Simulation summary

DFT (r2SCAN) run on Hg3Se2F2 [I213, #199] finished: volume of the unit cell = 603.1 Å³, number of atoms in the cell = 28
SCAN+rVV10 run on AgCaP [P63/mmc, #194] finished: volume of the unit cell (Z = 2) = 123.1 Å³
SevenNet-l3i5+D3(BJ) (machine-learned potential) run on rock-salt CsF finished: volume of the unit cell = 222.0 Å³, number of formula units Z = 4
DFT (r2SCAN) run on RuLu2B6 [Pbam, #55] finished: volume of the unit cell (Z = 4) = 365.0 Å³
DFT (r2SCAN) run on NiZrSc [Fmmm, #69] finished: volume of the unit cell = 441.6 Å³, number of atoms in the cell = 24
r²SCAN+U run on Cr3O5 [P-1, #2] finished: volume of the unit cell (32 atoms) = 340.8 Å³, volume per atom = 10.65 Å³
PBE+D3(BJ) run on PbGeP2 [P3m1, #156] finished: volume of the unit cell = 107.4 Å³, number of atoms in the cell = 4, volume per atom = 26.84 Å³
HSE12s run on Bi2CdSr2 [Cmc21, #36] finished: volume of the unit cell = 717.8 Å³, number of formula units Z = 4